r²SCAN+rVV10 predicts that Ir2 S3 Sb1 (P2₁) has a unit cell volume of 204.6 Å³, a number of formula units Z of 2 and a volume per atom of 17.05 Å³.

r2SCAN predicts that cubic Laves phase HfCo₂ has a unit cell volume of 327.1 Å³ and a number of atoms in the cell of 24.

r2SCAN gives Ag2 Pd3 Sb1 (Cmmm) a unit cell volume of 201.6 Å³, a number of formula units Z of 2 and a volume per atom of 16.80 Å³.

PBEsol+D3(BJ) gives LiHg2TlS4 (I-42m) a cell volume V (Z = 2) of 380.5 Å³.

PBE gives MgTiOsPt (F-43m) a unit-cell volume (Z = 4) of 242.7 Å³.

GFN1-xTB (tight binding) predicts that Al1 B3 N3 P1 (P3m1) has a unit cell volume of 93.67 Å³, a number of formula units Z of 1 and a volume per atom of 11.71 Å³.

r2SCAN predicts that Ti3CuAl2 (P2/m) has a volume of the unit cell of 184.2 Å³ and a number of formula units Z of 2.

PBEsol predicts that ScBS3 (C2/m) has a unit cell volume (20 atoms) of 318.9 Å³.

r2SCAN gives Ga3 Nb5 (I4/mcm) a unit cell volume (32 atoms) of 537.9 Å³.

PBEsol gives Al2 N4 Zn1 Zr1 (Pm) a cell volume V of 95.55 Å³ and a number of atoms in the cell of 8.

PBE+D4 gives CaCuOSe (Pmmm) a volume of the conventional unit cell (4 atoms) of 73.77 Å³ and a volume per atom of 18.44 Å³.

r2SCAN predicts that half-Heusler NbFeSb has a cell volume V (12 atoms) of 208.0 Å³.